First-principles data

- Si4Ge7C5 [Pm]: PET-OMat-S (machine-learned potential) cell volume V (Z = 1) 259.8 Å³
- Lu2Ti2O7 [C2/m]: PET-OMat-S (machine-learned potential) cell volume V (Z = 2) 316.2 Å³
- Hf3Rh2Pd5Ag10 [P4/mmm]: r2SCAN cell volume V (20 atoms) 328.8 Å³, volume per atom 16.44 Å³
- BiIn2GaTe6 [Cm]: r2SCAN+D3(BJ) cell volume V (20 atoms) 659.7 Å³
- InGaAl2P3Sb [Cm]: r2SCAN cell volume V 378.1 Å³, number of formula units Z 2
- Ir3Zn [Pmmm]: HSE06 cell volume V (Z = 1) 55.68 Å³
- LaH2I [R-3m]: SevenNet-0+D3(BJ) (machine-learned potential) cell volume V (hexagonal axes) 496.6 Å³, number of atoms in the cell 24
- CaBe2Ge2-type SrPt2As2: SevenNet-l3i5 (machine-learned potential) cell volume V 205.4 Å³, number of formula units Z 2
- SrAu5Zn [I-4m2]: PET-OMat-S (machine-learned potential) cell volume V 283.0 Å³, number of atoms in the cell 14
- Sn2SiGe7C10 [C2]: GFN1-xTB (tight binding) cell volume V (40 atoms) 497.0 Å³, volume per atom 12.43 Å³
- Sc6As5Te [C2/m]: r2SCAN cell volume V (Z = 2) 510.7 Å³
- Ag5IO6 [R-3c]: HSE06 cell volume V (hexagonal axes, 72 atoms) 1000 Å³